Computed values

| formula | symmetry | case | method | remark | result |
|---|---|---|---|---|---|
| Co2SiO4 | Pnma | (201) facet | r²SCAN | may be polar | surface energy γ 1.18 J m⁻² |
| orthorhombic Sc2W3O12 | - | tungsten-on-scandium antisite (W_Sc) | r2SCAN with HSE06 band edges | further charges may be stable | number of unpaired electrons in the +3 charge state 0.00; number of unpaired electrons in the +2 charge state 1; number of unpaired electrons in the +1 charge state 2; number of unpaired electrons in the 0 charge state 3 |
| PbBi6O4(PO4)4 | P-1 | - | r²SCAN | - | average QTAIM atomic volume of Pb 19.8 Å³; average QTAIM atomic volume of Bi 18.2 Å³; average QTAIM atomic volume of P 2.8 Å³; average QTAIM atomic volume of O 14.4 Å³ |
| Ni2Zn3Si | Fd-3m | - | r²SCAN | - | Eliashberg coupling constant λ 0.28; percentage of the electron-phonon coupling constant λ from the three lowest branches 8 %; SC transition temperature (Tc) 0.00 K; anisotropic Tc 0.00 K; γ (with electron-phonon mass enhancement) 5.3 mJ/(K² mol of formula units); spin-summed density of states at the Fermi energy 0.29 per eV per atom |